## IrIn4S2 in C2/m
r2SCAN+rVV10 results
elastic tensor component C11: 53.4 GPa
elastic tensor component C12: 23.8 GPa
elastic tensor component C13: 35.6 GPa
elastic tensor component C22: 70.2 GPa
elastic tensor component C23: 35.7 GPa
elastic tensor component C33: 154 GPa

## YbNiAl2 in Cmcm
r2SCAN meta-GGA results
elastic tensor component C11: 158 GPa
elastic tensor component C12: 54.2 GPa
elastic tensor component C13: 66.9 GPa
elastic tensor component C22: 95.3 GPa
elastic tensor component C23: 45.7 GPa
elastic tensor component C33: 149 GPa

## NaUVO6 in P21/c
r2SCAN meta-GGA results
elastic tensor component C44: 42.6 GPa
elastic tensor component C55: 14.0 GPa
elastic tensor component C66: 15.7 GPa
elastic tensor component C15: -16.2 GPa
elastic tensor component C25: -12.0 GPa
elastic tensor component C35: -23.0 GPa

## C6H6BBrO2 in P-1
r2SCAN+rVV10 results
elastic tensor component C44: 11.7 GPa
elastic tensor component C55: 4.4 GPa
elastic tensor component C66: 4.8 GPa
elastic tensor component C14: 1.7 GPa
elastic tensor component C15: 2.2 GPa
elastic tensor component C16: 0.5 GPa

## WPd5Cu4 in P4/mmm
r2SCAN meta-GGA results
elastic tensor component C11: 283 GPa
elastic tensor component C12: 127 GPa
elastic tensor component C13: 173 GPa
elastic tensor component C33: 204 GPa
elastic tensor component C44: 114 GPa
elastic tensor component C66: 64.4 GPa

## Ni3RhAs8 in P2/m
r2SCAN meta-GGA results
elastic tensor component C11: 193 GPa
elastic tensor component C12: 127 GPa
elastic tensor component C13: 65.8 GPa
elastic tensor component C22: 182 GPa
elastic tensor component C23: 57.1 GPa
elastic tensor component C33: 293 GPa

## Ca3BiN in P63/mmc
r2SCAN+rVV10 results
elastic tensor component C11: 90.6 GPa
elastic tensor component C12: 20.6 GPa
elastic tensor component C13: 8.5 GPa
elastic tensor component C33: 121 GPa
elastic tensor component C44: 9.4 GPa

## Zr4AgZn3 in P4/mmm
r2SCAN meta-GGA results
elastic tensor component C11: 159 GPa
elastic tensor component C12: 70.1 GPa
elastic tensor component C13: 109 GPa
elastic tensor component C33: 126 GPa
elastic tensor component C44: 56.3 GPa
elastic tensor component C66: 7.4 GPa

## CoIrAl2 in Fm-3m
r2SCAN meta-GGA results
elastic tensor component C11: 286 GPa
elastic tensor component C12: 161 GPa
elastic tensor component C44: 138 GPa

## C28H16Cd2N4O8 in P-1
r2SCAN+rVV10 results
elastic tensor component C11: 60.2 GPa
elastic tensor component C12: 57.3 GPa
elastic tensor component C13: 19.4 GPa
elastic tensor component C22: 95.9 GPa
elastic tensor component C23: 22.9 GPa
elastic tensor component C33: 20.7 GPa

## Sc4Ni2C5 in Pmm2
r2SCAN meta-GGA results
elastic tensor component C11: 246 GPa
elastic tensor component C12: 87.9 GPa
elastic tensor component C13: 71.3 GPa
elastic tensor component C22: 339 GPa
elastic tensor component C23: 106 GPa
elastic tensor component C33: 403 GPa

## Y6SnTe3Se2 in C2/m
r2SCAN+rVV10 results
elastic tensor component C44: 58.0 GPa
elastic tensor component C55: 58.2 GPa
elastic tensor component C66: 40.8 GPa
elastic tensor component C15: -25.3 GPa
elastic tensor component C25: 24.8 GPa
elastic tensor component C35: -0.1 GPa

## MgH2P2O6·4H2O in P-1
r2SCAN+rVV10 results
elastic tensor component C11: 81.8 GPa
elastic tensor component C12: 20.1 GPa
elastic tensor component C13: 33.0 GPa
elastic tensor component C22: 44.9 GPa
elastic tensor component C23: 44.8 GPa
elastic tensor component C33: 97.7 GPa

## Nb3MnRu4 in Pmmm
r2SCAN meta-GGA results
elastic tensor component C11: 324 GPa
elastic tensor component C12: 192 GPa
elastic tensor component C13: 194 GPa
elastic tensor component C22: 326 GPa
elastic tensor component C23: 159 GPa
elastic tensor component C33: 350 GPa

## Ti2FeRh in P4/mmm
r2SCAN meta-GGA results
elastic tensor component C11: 295 GPa
elastic tensor component C12: 109 GPa
elastic tensor component C13: 120 GPa
elastic tensor component C33: 278 GPa
elastic tensor component C44: 72.8 GPa
elastic tensor component C66: 69.3 GPa

## Zn2Si2SbAs3 in C2
r2SCAN meta-GGA results
elastic tensor component C11: 130 GPa
elastic tensor component C12: 50.1 GPa
elastic tensor component C13: 33.5 GPa
elastic tensor component C22: 113 GPa
elastic tensor component C23: 49.8 GPa
elastic tensor component C33: 129 GPa

## Mg2NiNb2O8 in C2/c
r2SCAN+U results
elastic tensor component C46: -0.1 GPa

## Y3Zn9Al2 in Immm
r2SCAN meta-GGA results
elastic tensor component C44: 67.2 GPa
elastic tensor component C55: 56.6 GPa
elastic tensor component C66: 72.2 GPa

## ordered CoGa0.25Al0.75 in Pmmm
r2SCAN meta-GGA results
elastic tensor component C44: 112 GPa
elastic tensor component C55: 152 GPa
elastic tensor component C66: 151 GPa

## YAl7N8 in Cm
r2SCAN meta-GGA results
elastic tensor component C46: 10.8 GPa

## orthorhombic CsMgH3
r2SCAN meta-GGA results
elastic tensor component C44: 17.4 GPa
elastic tensor component C55: 13.7 GPa
elastic tensor component C66: 15.5 GPa

## Ni6ZnSn in P-6m2
r2SCAN meta-GGA results
elastic tensor component C11: 287 GPa
elastic tensor component C12: 144 GPa
elastic tensor component C13: 113 GPa
elastic tensor component C33: 339 GPa
elastic tensor component C44: 65.1 GPa

## NiNb4C2S4 in P2/m
r2SCAN meta-GGA results
elastic tensor component C46: -15.5 GPa

## Rb5PuO6 in C2/m
r2SCAN meta-GGA results
elastic tensor component C44: 9.1 GPa
elastic tensor component C55: 24.3 GPa
elastic tensor component C66: 17.3 GPa
elastic tensor component C15: 8.8 GPa
elastic tensor component C25: -2.4 GPa
elastic tensor component C35: 2.9 GPa